DFT results

DFT (LDA) predicts that rock-salt HgO (space group Fm-3m) (started as rocksalt) has a mean density of states in a window of roughly ±0.2 eV centred on EF of 0.377 states/eV per atom and a mean Fermi velocity ⟨vF⟩ of 3.302 10⁵ m/s.

DFT (r2SCAN) gives WMoSi4 (space group C2/m, monoclinic) a L* (CIELAB colour) of 74, an a* (CIELAB colour) of 0.00, a yellowness (b*) of -6 and a C* value in CIELAB color space of 6.

hybrid DFT (HSE06) gives AuScS2 (space group R-3m) a calculated VBM–CBM gap of 2.15 eV.

DFT (r2SCAN) gives Li2CaPaF8 (space group I-4, tetragonal) a calculated minimum direct band gap of 1.02 eV and a bandgap calculated with spin–orbit coupling (SOC) of 0.88 eV.